DFT results

With r²SCAN, we obtain for alpha-NaAlO2 (R-3m) a unit cell volume (hexagonal axes) of 112.6 Å³ and a number of formula units Z of 3.
With GGA-PBE, we obtain for LaIn2N3 (P-3m1) a unit cell volume (Z = 1) of 88.84 Å³.
Calculations on RbNaHfTe3 (C2/c) with r2SCAN+rVV10 yield a unit cell volume of 879.4 Å³ and a number of atoms in the cell of 24.
Calculations on Rb3Lu2Cl9 (P-3m1) with r2SCAN+rVV10 yield a unit cell volume of 406.0 Å³ and a number of atoms in the cell of 14.
Calculations on Cs3Au2Br (P4/mmm) with r²SCAN yield a unit cell volume of 238.6 Å³ and a number of atoms in the cell of 6.
With r²SCAN, we obtain for MnCo2Al4 (R-3m) a unit cell volume (hexagonal axes, 21 atoms) of 277.2 Å³.
With GGA-PBEsol, we obtain for Ag2GaAlS4 (I-4) a unit cell volume (16 atoms) of 333.0 Å³.
With SevenNet-0 (machine-learned potential), we obtain for ScTaMnCo (P4mm) a unit cell volume (4 atoms) of 57.56 Å³ and a volume per atom of 14.39 Å³.
With SOGGA11, we obtain for Hg8MgCdSe8Te2 (C2) a unit cell volume of 1333 Å³ and a number of atoms in the cell of 40.
Calculations on MoTe2 (P-6m2) with r2SCAN+rVV10 yield a unit cell volume (Z = 3) of 239.0 Å³.
With MACE-MPA-0 (machine-learned potential), we obtain for RuCo3Si8 (Cmmm) a unit cell volume (24 atoms) of 323.4 Å³.
Calculations on Mg16Co3O19 (R-3) with HSE06 yield a unit cell volume (hexagonal axes, 228 atoms) of 2127 Å³ and a volume per atom of 9.330 Å³.